First-principles data

* CrPuO6 (P42/m, tetragonal): r2SCAN+U (remark: the magnetic order is undecided) magnetic moment 2.0 μB per formula unit
* NaMg4VO7 (P63mc, hexagonal): DFT-r2SCAN net magnetisation per formula unit 0.00 μ_B